Computed values

Q: What does r2SCAN+SOC give for electrons in Cu2MgSiSe3S (space group Cm)?
A: The peak relaxation-time-normalized power factor at 300 K with S at least 100 μV K⁻¹ in absolute value is 1.7 ×10¹⁰ W/(m K² s) and the peak relaxation-time-normalized power factor at 600 K with S at least 100 μV K⁻¹ in absolute value is 4.7 ×10¹⁰ W/(m K² s).

Q: What does r2SCAN+U+rVV10 give for Cs4MnSbCl12 (space group #123)?
A: The Vzz(Cs) is -2.31 ×10²¹ V/m², the asymmetry parameter of the electric field gradient at Cs is 0.44, the abs(CQ) for Cs is 0.192 MHz, the highest ν_NQR(Cs) is 0.040 MHz, the Vzz(Mn) is 6.84 ×10²¹ V/m² and the asymmetry parameter of the electric field gradient at Mn is 0.00.

Task: estimate the r2SCAN+rVV10 with HSE06 band edges result for niobium pentoxide (001) on top of BaAu2O4 (110).
Answer: valence band discontinuity ΔEv (positive if higher in the film) -1.23 eV and conduction band discontinuity ΔEc (positive if higher in the film) -0.13 eV

Q: What does DFT (r2SCAN) give for SrZn2Al3 (space group P6/mmm)?
A: The unscreened plasma energy of the conduction electrons is 6.36 eV, the lowest plasmon energy is 12.68 eV, the −ε1/ε2 at 633 nm is 0.34, the solar absorptance αs (opaque) is 30 %, the daylight transmittance of a 10 nm film is 15 % and the bandwidth of hyperbolic dispersion is 0.00 eV.

Q: What does r2SCAN+rVV10 shifted to the HSE06 gap give for CsHgBr2 (space group I-42m)?
A: The computed E_onset − Eg is 0.02 eV, the direct absorption onset at α = 10 μm⁻¹ is 2.52 eV, the direct contribution to the absorption coefficient at 589 nm is 5.6 per μm and the theoretical maximum power conversion efficiency of a 0.5 μm thick solar cell from direct absorption is 31.7 %.

Q: What does DFT (r2SCAN) give for HfRh2Pt (space group P4/mmm)?
A: The worst-axis ρ0λ is 9.92 ×10⁻¹⁶ Ω m².

Q: What does HSE06+SOC give for electrons in the conduction band of SrLaMgNbO6 (space group #82)?
A: The maximum PF/τ at 300 K is 24 ×10¹⁰ W/(m K² s), the maximum PF/τ at 600 K is 43 ×10¹⁰ W/(m K² s) and the maximum PF/τ at 900 K is 49 ×10¹⁰ W/(m K² s).

Q: What does DFT-PBEsol give for 36H-SiC (sheared by +4.5% between the [0001] and [11-20] axes)?
A: The total energy per atom referenced to zero strain is 10.38 meV atom⁻¹ and the shear stress is 7.130 GPa.

Q: What does DFT (r2SCAN) give for CaIrZnSn (space group Cmc21)?
A: The mean atoms-in-molecules (AIM) basin volume for Ca is 13.7 Å3, the mean atoms-in-molecules (AIM) basin volume for Ir is 26.4 Å3, the mean atoms-in-molecules (AIM) basin volume for Zn is 16.8 Å3 and the mean atoms-in-molecules (AIM) basin volume for Sn is 24.9 Å3.

Q: What does DFT (r2SCAN) give for Ba2Pt4Ge3Bi (space group #115)?
A: The real part ε1 of the complex permittivity for 633 nm light is -3.1 and the imaginary part of the dielectric function at 633 nm is 21.

Q: What does r2SCAN+U give for Mn6(PO4)4·H2O (space group #9)?
A: The energy above the ground-state hull is 0.0 meV atom⁻¹ and the mass density is 3.63 g/cm3.

Q: What does DFT (LDA) give for ReRuIr4 (space group #10)?
A: The computed band gap is 0.00 eV.